monoclinic ScRb3S3 (space group C2/m, monoclinic) | r²SCAN+rVV10 | hull distance 0.0 meV/atom | cohesive energy E_c 3.97 eV per atom | ρ 2.83 g/cc
tetragonal Ag2MgSiSe4 (space group I-42m, tetragonal) | PET-OMat-S (machine-learned potential) | atomic volume 26 Å3/atom
CaIn2O4 (space group Fd-3m), Li on Ca's site | r²SCAN with HSE06 band edges (remark: further charges may be stable) | zero-phonon line for electron capture in charge state 0 2.43 eV | reorganization energy for electron capture by the q = 0 defect 1.04 eV | mean phonon energy of the q → q − 1 electron-capture transition with q = 0 47 meV | lower bound to the Huang-Rhys S factor for electron capture at a centre in charge state 0 22.1 | classical barrier for electron capture by multiphonon emission at a center of charge 0 0.46 eV | emission peak energy for radiative electron capture in charge state 0 1.39 eV
monoclinic Zn2Pd2Mg2Sc (space group C2/m, monoclinic) | DFT-r2SCAN | hyperbolic spectral bandwidth Δ(ħω) 0.00 eV | mean ε2 over 800–2500 nm (interband only, no Drude term) 25
orthorhombic InBi3O7 (space group C2221, orthorhombic) | HSE06+SOC | a-axis electrical conductivity per relaxation time σ/τ of the undoped material at 300 K 0.0075 ×10¹⁸ per Ω m s | a-axis electrical conductivity per relaxation time σ/τ of the undoped material at 600 K 0.86 ×10¹⁸ per Ω m s | a-axis electrical conductivity per relaxation time σ/τ of the undoped material at 900 K 4.4 ×10¹⁸ per Ω m s | σ_bb/τ at zero doping and T = 300 K 0.0013 ×10¹⁸ per Ω m s | σ_bb/τ at zero doping and T = 600 K 0.12 ×10¹⁸ per Ω m s | σ_bb/τ at zero doping and T = 900 K 0.55 ×10¹⁸ per Ω m s
tetragonal Pt4Sc3Ca (space group P4/mmm, tetragonal) | DFT-r2SCAN | absorptive part of the interband relative permittivity at 3 eV 4.1 | absorptive part of the interband relative permittivity at 5 eV 13
orthorhombic Zr3SiO (space group Cmcm, orthorhombic) | DFT-r2SCAN | ρλ figure of merit along the worst transport axis 54.2 ×10⁻¹⁶ Ω m²
rhombohedral VLa2CaO6 (space group R-3, rhombohedral) | r²SCAN+U | basal-plane hole effective mass 19 m₀ | hole eff. mass (c direction) 24 m₀
tetragonal Al5Co4Cr (space group P4/mmm, tetragonal) | DFT-r2SCAN | electric field gradient (EFG) V_zz at chromium nuclei 2.77 ×10²¹ V/m² | Cr quadrupolar asymmetry parameter η_Q 0.00 | size of the Cr NMR quadrupolar coupling C_Q 10.0 MHz | Cr NQR frequency ν_NQR (highest line) 5.02 MHz
monoclinic CuPtSr2 (space group P21/m, monoclinic) | DFT-r2SCAN | stiffness matrix element C44 26.4 GPa | stiffness matrix element C55 21.4 GPa | stiffness matrix element C66 26.3 GPa | stiffness matrix element C15 6.0 GPa | stiffness matrix element C25 -1.3 GPa | stiffness matrix element C35 -3.6 GPa
triclinic Zr3Y4O12 (space group P1, triclinic), at a temperature of 600 K | DFT-r2SCAN | κ_L ∥ a (within one 100 nm grain) 1.9 W/m-K | lattice contribution to the thermal conductivity along b within one grain of size 100 nm 1.7 W/m-K | single-grain lattice thermal conductivity κ_l (c axis, 100 nm grain) 1.7 W/m-K
Zr4Nb5 (space group P-3m1) | r²SCAN+SOC | electronic DOS in a window of about ±0.2 eV centered on the Fermi energy 1.203 states/eV per atom
rhombohedral MgLa4 (space group R-3m, rhombohedral) | DFT-r2SCAN | electric field gradient (EFG) V_zz at magnesium nuclei -0.13 ×10²¹ V/m² | Mg quadrupolar asymmetry parameter η_Q 0.00 | size of the Mg NMR quadrupolar coupling C_Q 0.630 MHz | Mg NQR frequency ν_NQR (highest line) 0.189 MHz
orthorhombic CaCr2O4 (calcium chromite) (space group Pnma, orthorhombic) | r²SCAN+U | hull distance 0.0 meV/atom | ρ 4.82 g/cc [experimental value: density = 4.87 g/cm³ (β)]
rhombohedral Sn4InSb5 (space group R3m, rhombohedral) | r²SCAN+rVV10 | E_f 0.0 eV per atom
monoclinic Nb2InO6 (space group C2/m, monoclinic) | DFT-r2SCAN | E_f -2.5 eV per atom